DFT results

compound, space group, theory, result
NiRh, No. 123, GGA-PBEsol, conventional cell volume 24.03 Å³; number of atoms in the cell 2
LaNi2Cu, R3m, r2SCAN meta-GGA, "conventional cell volume (hexagonal axes, Z = 3) 210.1 Å³"
LiCuFe2O4, Pm, r²SCAN+U, conventional cell volume 90.56 Å³; number of atoms in the cell 8; volume per atom 11.32 Å³
BaZrP2, R-3m, vdW-DF-C09, "conventional cell volume (hexagonal axes, 12 atoms) 289.7 Å³"
Al4As4CdSe, No. 160, r²SCAN+rVV10, "conventional cell volume (hexagonal axes, Z = 3) 709.2 Å³"
Fe2MgO9Sr3, No. 156, GGA-PBEsol, conventional cell volume 167.9 Å³; number of atoms in the cell 15
Cu2InBSe4, I-4, PET-MAD-S 1.6 (machine-learned potential), conventional cell volume 329.2 Å³; number of atoms in the cell 16
CdHg3S4, No. 121, r²SCAN+rVV10, conventional cell volume 407.2 Å³; number of formula units Z 2